Calculations on orthorhombic V12MoAl3 in Pmmm with r2SCAN yield a largest spin moment within a sphere of 0.41 μB. Calculations on tetragonal Ti5MoBi2 in I4/mmm with r2SCAN yield a reflectance (450 nm) of 53 %, a reflectance (550 nm) of 55 %, a reflectance (633 nm) of 54 % and a reflectance (650 nm) of 54 %. Calculations on orthorhombic Mg5Au2In4 in Pbam with r2SCAN yield a states at the Fermi level per eV per atom of its element (Au 5d) of 0.049, a states at the Fermi level per eV per atom of its element (In 5s) of 0.10 and a states at the Fermi level per eV per atom of its element (In 5p) of 0.48. With WC, we obtain for CoNi2 in P-3m1 a volume of 10 Å³/atom. Calculations on tetragonal Ba2ScO4 in I4/mmm with r2SCAN yield a magnetisation of 0.10 T and a spin polarisation at Fermi level of -100 %. With r2SCAN, we obtain for cubic NiCu7 in Fm-3m a mean phonon frequency (Ni) of 191 cm-1 and a mean phonon frequency (Cu) of 178 cm-1. With r2SCAN, we obtain for TbCu4Ag in F-43m an elastic constant (C11) of 182 GPa, an elastic constant (C12) of 90.6 GPa and an elastic constant (C44) of 40.0 GPa. With PBEsol+SOC, we obtain for a neutral Ga monovacancy (site 1 of 2) in rhombohedral InGa2Al4N7 in R3m (42-atom cell) a net spin moment of the cell of 2.998 μB, a largest spin moment on one atom of 0.488 μB and a largest orbital moment on one atom, in size of 0.000 μB.